Within LDA, PbMg2GePAs3 (P1) is found to have a calculated electronic band gap of 0.3 eV.
Ba8PtSi2O14 (C2/m) was studied in HSE06, where its calculated electronic band gap equals 4.0 eV.